Calculated properties

Calculations on Ca3Fe2Mo2O12 (P1) with r2SCAN+U yield a conduction-band effective mass of 2.30 m₀.